DFT results

Calculations on the Y-Ni-Zn compound YNi2Zn4 in I4/mmm, tetragonal with SCAN+rVV10 yield a volume of 14.1 Å3/atom.
With r²SCAN+U, we obtain for the lithium aluminum chromium oxide Li4AlCr3O8 in P-1, triclinic a volume of 8.6 Å3/atom.